compound, symmetry, method, remark, result
NaCl-type cesium iodide, -, GGA-PBEsol, -, unit cell volume 446.7 Å³; number of atoms in the cell 8
SnWO5, Pmc21, PET-OMat-S (machine-learned potential), -, unit cell volume 244.9 Å³; number of atoms in the cell 14; volume per atom 17.50 Å³
TaPtSe₃Te, Cm, HSE06+D3(BJ), -, unit cell volume (12 atoms) 259.4 Å³
CoNi₂Cu₃Sn₆, P3m1, GGA-PBEsol, -, unit cell volume (Z = 1) 208.9 Å³; volume per atom 17.40 Å³
LaScC, Pmmn, PET-OMat-S (machine-learned potential), -, unit cell volume 138.4 Å³; number of atoms in the cell 6
Nb2Mo2O11, C2/m, r²SCAN, -, unit cell volume (Z = 2) 421.5 Å³
ordered Ba₀.₅Sr₀.₂₅Ca₀.₂₅S, P2/m, LDA, -, unit cell volume 219.0 Å³; number of atoms in the cell 8
SrLa2Te4, I-42d, r²SCAN+rVV10, -, unit cell volume (Z = 4) 925.4 Å³; volume per atom 33.05 Å³
V₃Mo₅, Im3̄m, GGA-PBEsol, -, unit cell volume 230.0 Å³; number of atoms in the cell 16; volume per atom 14.38 Å³
BaCaAuN, Cmcm, r²SCAN, -, unit cell volume (Z = 4) 379.5 Å³
In5Sn6, C2/m, MACE-MPA-0 (machine-learned potential), doubtful: it relaxed to a cell whose proportions differ from the given one's by over 8%, unit cell volume 626.1 Å³; number of atoms in the cell 22
RbCaMnCl6, C2, r²SCAN+U+rVV10, -, unit cell volume 543.6 Å³; number of formula units Z 2
Nb₂Fe, P4₂/mnm, GGA-PBEsol, -, unit cell volume 452.7 Å³; number of atoms in the cell 30
MoCo₄Al₅, P4/mmm, HSE, -, unit cell volume (10 atoms) 118.5 Å³; volume per atom 11.85 Å³
AuSiAs, F-43m, GGA-PBEsol, -, unit cell volume 234.5 Å³; number of formula units Z 4
Fe₃Zn, Pm3̄m, MS-B86bl, -, unit cell volume 47.93 Å³; number of atoms in the cell 4
MgCuAl, Imma, r²SCAN+SOC, -, unit cell volume 186.7 Å³; number of atoms in the cell 12; volume per atom 15.56 Å³
K4ZnF6, R-3c, r²SCAN, -, unit cell volume (hexagonal axes) 1086 Å³; number of formula units Z 6
Pd2Pt2Cu, Cmcm, r²SCAN, -, unit cell volume 287.4 Å³; number of atoms in the cell 20
Al₃NP₂, Pm, r²SCAN, -, unit cell volume (Z = 2) 197.5 Å³
NiAs-type magnesium selenide, -, r²SCAN, -, unit cell volume 85.96 Å³; number of atoms in the cell 4
Hf3TiO8, P-4m2, LDA, -, unit cell volume 123.5 Å³; number of formula units Z 1
Cu₂HgGeTe₃S, Cm, r²SCAN+rVV10, -, unit cell volume 413.8 Å³; number of atoms in the cell 16
HfGeSi₂O₈, Imm2, GGA-PBEsol, -, unit cell volume 229.0 Å³; number of formula units Z 2
CdBe₄SSe₄, Imm2, GGA-PBEsol, -, unit cell volume 364.3 Å³; number of atoms in the cell 20
CuInSn₂O₆, Pmm2, GGA-PBEsol, -, unit cell volume 138.9 Å³; number of formula units Z 1
BAlN2, P3m1, PET-MAD-S 1.6 (machine-learned potential), -, unit cell volume 32.83 Å³; number of atoms in the cell 4; volume per atom 8.208 Å³
K₂LiAg₃V₂O₈, P4̄, HSE, -, unit cell volume (Z = 1) 243.3 Å³; volume per atom 15.20 Å³
BaFe2P2, I4/mmm, r²SCAN, -, unit cell volume (10 atoms) 193.0 Å³; volume per atom 19.30 Å³
sodium chromate (Na₂CrO₄), Cmcm, r²SCAN, -, unit cell volume 378.6 Å³; number of formula units Z 4
La₂Ni₃PtSb₄, P4̄m2, r²SCAN, -, unit cell volume (Z = 1) 209.1 Å³
Ba3Hf2O7, I4/mmm, r²SCAN, -, unit cell volume 379.9 Å³; number of atoms in the cell 24